{"compound": "Ti3Rh4Cu", "space_group": "R-3m", "method": "r2SCAN", "density of states at the Fermi level [per eV per atom]": 0.64}
{"compound": "CeBePuN3", "space_group": "P21/m", "method": "r2SCAN", "density of states at the Fermi level [per eV per atom]": 0.77}
{"compound": "La₆Fe₉Al₅", "space_group": "#140", "method": "r2SCAN", "density of states at the Fermi level [per eV per atom]": 0.87}
{"compound": "YAu8In2", "space_group": "C2/m", "method": "r2SCAN", "density of states at the Fermi level [per eV per atom]": 0.29}
{"compound": "Ta2WS6", "space_group": "C2/m", "method": "r²SCAN+rVV10", "density of states at the Fermi level [per eV per atom]": 0.29}
{"compound": "La₂RhCu₃Sb₄", "space_group": "#115", "method": "r2SCAN", "density of states at the Fermi level [per eV per atom]": 0.49}
{"compound": "LaMg₆In₂", "space_group": "#123", "method": "r2SCAN", "density of states at the Fermi level [per eV per atom]": 0.36}
{"compound": "A15 Cr₃Ge", "method": "r2SCAN", "density of states at the Fermi level [per eV per atom]": 0.61}
{"compound": "La₆Mg₂₃Ir", "space_group": "#225", "method": "r2SCAN", "density of states at the Fermi level [per eV per atom]": 0.86}
{"compound": "Y₄RhSeS₂", "space_group": "#10", "method": "r2SCAN", "density of states at the Fermi level [per eV per atom]": 0.61}
{"compound": "ZrTaCo₂Ir₂Zn₂", "space_group": "#115", "method": "r2SCAN", "density of states at the Fermi level [per eV per atom]": 0.28}
{"compound": "Pd8AgGa2", "space_group": "C2/m", "method": "r2SCAN", "density of states at the Fermi level [per eV per atom]": 0.47}
{"compound": "La3RhAl", "space_group": "C2/m", "method": "r2SCAN", "density of states at the Fermi level [per eV per atom]": 0.77}
{"compound": "Sr₂Pt₄GaSi₃", "space_group": "#115", "method": "r2SCAN", "density of states at the Fermi level [per eV per atom]": 0.50}
{"compound": "TiV₂Pt", "space_group": "#40", "method": "r2SCAN", "density of states at the Fermi level [per eV per atom]": 0.61}
{"compound": "Pd₈SnBi₂", "space_group": "#71", "method": "r2SCAN", "density of states at the Fermi level [per eV per atom]": 0.40}
{"compound": "RhPtZnGa", "space_group": "#216", "method": "r2SCAN", "density of states at the Fermi level [per eV per atom]": 0.61}
{"compound": "Nb₅V₂Mo₄", "space_group": "#12", "method": "r2SCAN", "density of states at the Fermi level [per eV per atom]": 0.85}
{"compound": "Sc3Hf4Zr", "space_group": "Pmm2", "method": "r2SCAN", "density of states at the Fermi level [per eV per atom]": 0.86}
{"compound": "Mo₅Mn", "space_group": "#65", "method": "r2SCAN", "density of states at the Fermi level [per eV per atom]": 0.60}
{"compound": "PrOs4As12", "space_group": "Im-3", "method": "r2SCAN", "density of states at the Fermi level [per eV per atom]": 0.50}
{"compound": "CaMnIn₄Se₈", "space_group": "#160", "method": "r²SCAN+rVV10", "density of states at the Fermi level [per eV per atom]": 0.041}
{"compound": "Ge₂W₉O₂₇", "space_group": "#8", "method": "r²SCAN+U", "density of states at the Fermi level [per eV per atom]": 0.12}
{"compound": "V₂NiPt₅", "space_group": "#55", "method": "r2SCAN", "density of states at the Fermi level [per eV per atom]": 0.92}
{"compound": "Tb₂RuB₆", "space_group": "#55", "method": "r2SCAN", "density of states at the Fermi level [per eV per atom]": 0.084}
{"compound": "SrRhBi₃", "space_group": "#31", "method": "r²SCAN+rVV10", "density of states at the Fermi level [per eV per atom]": 0.54}
{"compound": "Ca₃Ag₄Bi₄", "space_group": "#71", "method": "r²SCAN+rVV10", "density of states at the Fermi level [per eV per atom]": 0.22}
{"compound": "Zr₆Ge₂B", "space_group": "#189", "method": "r2SCAN", "density of states at the Fermi level [per eV per atom]": 0.69}
{"compound": "ScRhCu₂", "space_group": "#139", "method": "r2SCAN", "density of states at the Fermi level [per eV per atom]": 0.27}
{"compound": "RuCu₂Zn₈", "space_group": "#12", "method": "r2SCAN", "density of states at the Fermi level [per eV per atom]": 0.26}
{"compound": "La2MgPd3P4", "space_group": "P-4m2", "method": "r2SCAN", "density of states at the Fermi level [per eV per atom]": 0.32}
{"compound": "Sr₃Mn₂RuO₉", "space_group": "#164", "method": "r²SCAN+U", "density of states at the Fermi level [per eV per atom]": 0.095}